Simulation summary

Compound	Symmetry	Case	Functional	Remark	Result
rubidium mercury tin telluride Rb2Hg2SnTe4	C2/m, no. 12	Hg_Sn center, under the most favorable growth conditions for the defect	r2SCAN+rVV10 with HSE06 band edges	-	formation energy in the +2 charge state with the Fermi level at the valence band maximum 0.70 eV; formation energy in the +1 charge state with the Fermi level at the valence band maximum 0.75 eV; formation energy in the 0 charge state with the Fermi level at the valence band maximum 0.24 eV; formation energy in the -2 charge state with the Fermi level at the valence band maximum 2.44 eV
Cu3In2GaSe6	C2	Cu vacancy, site 2a at 0 0 0, in the growth that favours it most	r2SCAN with HSE06 band edges	-	formation energy in the 0 charge state with the Fermi level at the valence band maximum 0.42 eV; formation energy in the -1 charge state with the Fermi level at the valence band maximum 0.46 eV
Y2Mo3O12	P-421m	interstitial O, in the growth that favours it most	r2SCAN with HSE06 band edges	-	formation energy in the +2 charge state with the Fermi level at the valence band maximum 0.35 eV; formation energy in the +1 charge state with the Fermi level at the valence band maximum 1.29 eV; formation energy in the 0 charge state with the Fermi level at the valence band maximum 2.38 eV; formation energy in the -1 charge state with the Fermi level at the valence band maximum 5.38 eV; formation energy in the -2 charge state with the Fermi level at the valence band maximum 8.59 eV
strontium beryllium oxide SrBe3O4	P-62c, no. 190	Be_i center, under the most favorable growth conditions for the defect	r2SCAN with HSE06 band edges	-	formation energy in the +2 charge state with the Fermi level at the valence band maximum -4.07 eV; formation energy in the +1 charge state with the Fermi level at the valence band maximum -0.62 eV; formation energy in the 0 charge state with the Fermi level at the valence band maximum 3.43 eV; formation energy in the -1 charge state with the Fermi level at the valence band maximum 8.79 eV
RhSbAs	P2_1/c, no. 14	Sn_As center, under the most favorable growth conditions for the defect	r2SCAN with HSE06 band edges	-	formation energy in the 0 charge state with the Fermi level at the valence band maximum 0.87 eV; formation energy in the -1 charge state with the Fermi level at the valence band maximum 0.88 eV
low-temperature Ag7PS6 argyrodite	-	S_i center, under the most favorable growth conditions for the defect	r2SCAN with HSE06 band edges	further charges may be stable	formation energy in the +1 charge state with the Fermi level at the valence band maximum 0.22 eV; formation energy in the 0 charge state with the Fermi level at the valence band maximum 1.05 eV; formation energy in the -2 charge state with the Fermi level at the valence band maximum 4.88 eV
Na2BeSiO4	P2_1/c, no. 14	Pm_Na center, Wyckoff position 4e (0.0, 0.21, 0.11), at the chemical potential limit most favorable to the defect	r2SCAN with HSE06 band edges	further charges may be stable	formation energy in the +2 charge state with the Fermi level at the valence band maximum -6.79 eV; formation energy in the +1 charge state with the Fermi level at the valence band maximum -1.43 eV; formation energy in the 0 charge state with the Fermi level at the valence band maximum 4.87 eV
tetradymite-type Bi2Te2Se	R-3m	interstitial H, in the growth that favours it most	r2SCAN+rVV10 with HSE06 band edges	-	formation energy in the +1 charge state with the Fermi level at the valence band maximum 1.09 eV; formation energy in the 0 charge state with the Fermi level at the valence band maximum 1.80 eV; formation energy in the -1 charge state with the Fermi level at the valence band maximum 2.81 eV
MgZnS2	Pmc21	Li on Zn's site, in the growth that favours it most	r2SCAN with HSE06 band edges	-	formation energy in the +1 charge state with the Fermi level at the valence band maximum 1.15 eV; formation energy in the 0 charge state with the Fermi level at the valence band maximum 1.19 eV; formation energy in the -1 charge state with the Fermi level at the valence band maximum 1.97 eV
Ag2GaAlS4	I-4	Ga on Ag's site, site 2a at 0 0 0, in the growth that favours it most	r2SCAN with HSE06 band edges	further charges may be stable	formation energy in the +2 charge state with the Fermi level at the valence band maximum -1.36 eV; formation energy in the +1 charge state with the Fermi level at the valence band maximum 0.06 eV; formation energy in the 0 charge state with the Fermi level at the valence band maximum 1.57 eV
Cu2BeSnSe4	I-4	Sn vacancy, in the growth that favours it most	r2SCAN with HSE06 band edges	-	formation energy in the +2 charge state with the Fermi level at the valence band maximum 2.30 eV; formation energy in the +1 charge state with the Fermi level at the valence band maximum 2.64 eV; formation energy in the -3 charge state with the Fermi level at the valence band maximum 5.52 eV; formation energy in the -4 charge state with the Fermi level at the valence band maximum 7.38 eV
GaAlSb2	I-42d	Ga vacancy, in the growth that favours it most	r2SCAN+rVV10 with HSE06 band edges	further charges may be stable	formation energy in the +1 charge state with the Fermi level at the valence band maximum 2.64 eV; formation energy in the -1 charge state with the Fermi level at the valence band maximum 2.80 eV; formation energy in the -2 charge state with the Fermi level at the valence band maximum 3.21 eV; formation energy in the -3 charge state with the Fermi level at the valence band maximum 3.91 eV
AgGa2AsSe2	I-4m2	Ag vacancy, in the growth that favours it most	r2SCAN+rVV10 with HSE06 band edges	further charges may be stable	formation energy in the -1 charge state with the Fermi level at the valence band maximum 0.69 eV
HgZnS2	P-4m2	interstitial H, in the growth that favours it most	r2SCAN with HSE06 band edges	-	formation energy in the +1 charge state with the Fermi level at the valence band maximum 0.17 eV; formation energy in the 0 charge state with the Fermi level at the valence band maximum 1.70 eV
RbZr2(PO4)3	R-3c	interstitial Rb, in the growth that favours it most	r2SCAN with HSE06 band edges	further charges may be stable	formation energy in the +1 charge state with the Fermi level at the valence band maximum -2.42 eV
BaZn(CO3)F2	P63/m	K on Ba's site, in the growth that favours it most	r2SCAN with HSE06 band edges	further charges may be stable	formation energy in the 0 charge state with the Fermi level at the valence band maximum 1.67 eV; formation energy in the -1 charge state with the Fermi level at the valence band maximum 3.06 eV